Computed values

- tetragonal Sr₃BN₃ (P4/mmm, #123), nitrogen vacancy defect, site 1c at 0.5 0.5 0: DD-RSH-CAM (remark: further charges may be stable) double donor level (2+/+) above E_v 1.14 eV, double donor level (2+/+) below E_c 0.66 eV, donor level (+/0) below E_c 0.01 eV
- 4H-SiC, oxygen-on-carbon substitution paired with a nitrogen-on-carbon substitution: DFT-r2SCAN metastable donor level (+/0) above E_v 2.48 eV, metastable acceptor level (0/-) above E_v 2.42 eV